When Nd6Si4S17 (P-1) is measured, the density is 4.104 g/cm³ (triclinic, calculated from X-ray cell). With r2SCAN meta-GGA, we obtain for Nd₆Si₄S₁₇ in P1̄ a modulus of elasticity in shear of 18.8 GPa, a Young's modulus E of 50.2 GPa, a Poisson's coefficient ν of 0.34, a mass density of 4.00 g/cm3, a bulk modulus of 51.3 GPa and a universal elastic anisotropy index of 1.3.
With r2SCAN meta-GGA, we obtain for AcH3F6 in R3m a modulus of elasticity in shear of 9.5 GPa, a Young's modulus E of 27.0 GPa, a Poisson's coefficient ν of 0.42, a mass density of 4.11 g/cm3, a bulk modulus of 53.8 GPa and a universal elastic anisotropy index of 23.